{"compound": "zinc-blende titanium nitride", "method": "PET-OMAD-S (machine-learned potential)", "unit cell volume [Å³]": 94.13, "number of formula units Z": 4, "volume per atom [Å³]": 11.77}
{"compound": "TiZrAg", "space_group": "I4mm", "method": "optPBE-vdW", "unit cell volume (Z = 2) [Å³]": 116.8}
{"compound": "Mn2LaSi2C", "space_group": "P4/mmm, No. 123", "method": "r2SCAN", "unit cell volume [Å³]": 90.78, "number of atoms in the cell": 6}
{"compound": "1T-zirconium ditelluride", "method": "r2SCAN+D4", "unit cell volume (3 atoms) [Å³]": 94.62}
{"compound": "gallium arsenide", "method": "GFN1-xTB (tight binding)", "unit cell volume (8 atoms) [Å³]": 192.8}
{"compound": "TiRhAs", "space_group": "F-43m", "method": "PBEsol", "unit cell volume (Z = 4) [Å³]": 197.6}
{"compound": "TiHfSe2Te2", "space_group": "P2/m, No. 10", "method": "PBEsol", "unit cell volume [Å³]": 149.2, "number of formula units Z": 1}
{"compound": "BiSb5Ni6", "space_group": "R32, No. 155", "method": "SevenNet-l3i5 (machine-learned potential)", "unit cell volume (hexagonal axes) [Å³]": 643.9, "number of atoms in the cell": 36, "volume per atom [Å³]": 17.89}
{"compound": "titanium arsenide", "space_group": "P63/mmc, No. 194", "method": "r2SCAN", "unit cell volume (Z = 4) [Å³]": 138.2}
{"compound": "TaNbCN", "space_group": "I-4m2", "method": "r2SCAN", "unit cell volume (16 atoms) [Å³]": 174.8}
{"compound": "dinickel nitride", "space_group": "P4/mmm, No. 123", "method": "r2SCAN", "unit cell volume [Å³]": 27.99, "number of formula units Z": 1}
{"compound": "GeSi2O6", "space_group": "C2", "method": "PET-MAD-S 1.6 (machine-learned potential)", "unit cell volume [Å³]": 233.9, "number of formula units Z": 2}
{"compound": "RbI2", "space_group": "I4/mmm, No. 139", "method": "r2SCAN", "unit cell volume (Z = 4) [Å³]": 607.1}
{"compound": "NiPtFe3Mn", "space_group": "Pm, No. 6", "method": "PBEsol", "unit cell volume (6 atoms) [Å³]": 69.88, "volume per atom [Å³]": 11.65}
{"compound": "ordered Sn0.75Ge0.25O", "space_group": "Cm, No. 8", "method": "LDA", "unit cell volume [Å³]": 514.9, "number of atoms in the cell": 32}
{"compound": "Hf2Ti5Al13", "space_group": "Pmmm", "method": "r2SCAN", "unit cell volume [Å³]": 325.8, "number of formula units Z": 1}
{"compound": "GaEu3O", "space_group": "P4/mbm, No. 127", "method": "r2SCAN", "unit cell volume [Å³]": 243.4, "number of formula units Z": 2, "volume per atom [Å³]": 24.34}
{"compound": "Sn2Ru", "space_group": "I4/mcm, No. 140", "method": "LDA+SOC", "unit cell volume (12 atoms) [Å³]": 226.7, "volume per atom [Å³]": 18.89}
{"compound": "rock-salt YN", "space_group": "Fm-3m", "method": "PBEsol", "unit cell volume [Å³]": 114.4, "number of formula units Z": 4, "volume per atom [Å³]": 14.30}
{"compound": "Tm2MgCS2", "space_group": "P-3m1", "method": "r2SCAN+rVV10", "unit cell volume (6 atoms) [Å³]": 105.7}
{"compound": "Ir4Bi3AsS4", "space_group": "R3", "method": "PET-OMAD-S (machine-learned potential)", "unit cell volume (hexagonal axes, 36 atoms) [Å³]": 665.4, "volume per atom [Å³]": 18.48}
{"compound": "SnRh2Sc6", "space_group": "Immm, No. 71", "method": "r2SCAN", "unit cell volume (36 atoms) [Å³]": 767.5}
{"compound": "CrMoPAs3", "space_group": "Cm", "method": "r2SCAN", "unit cell volume [Å³]": 184.8, "number of atoms in the cell": 12}
{"compound": "LuHBr2", "space_group": "P63/mmc, No. 194", "method": "PBE", "unit cell volume [Å³]": 196.9, "number of atoms in the cell": 8, "volume per atom [Å³]": 24.61}
{"compound": "cubic cerium dioxide", "method": "r2SCAN", "unit cell volume (Z = 4) [Å³]": 160.8}
{"compound": "InIrCa2N", "space_group": "P4/mmm, No. 123", "method": "LDA", "unit cell volume [Å³]": 93.04, "number of formula units Z": 1, "volume per atom [Å³]": 18.61}
{"compound": "TbCoNiP3", "space_group": "I4/mmm", "method": "PBE", "unit cell volume (24 atoms) [Å³]": 345.4, "volume per atom [Å³]": 14.39}
{"compound": "Au2LiSbS4", "space_group": "I-4, No. 82", "method": "optB86b-vdW", "unit cell volume (Z = 2) [Å³]": 366.4}
{"compound": "LuWN2", "space_group": "Pnma", "method": "r2SCAN", "unit cell volume (Z = 4) [Å³]": 184.2}
{"compound": "TaNbPd", "space_group": "P4/nmm", "method": "PBEsol", "unit cell volume [Å³]": 99.36, "number of atoms in the cell": 6}
{"compound": "TiWAl4", "space_group": "Amm2", "method": "PET-OMAD-S (machine-learned potential)", "unit cell volume (12 atoms) [Å³]": 183.6}
{"compound": "cubic silver(I) oxide", "method": "LDA", "unit cell volume (6 atoms) [Å³]": 99.86}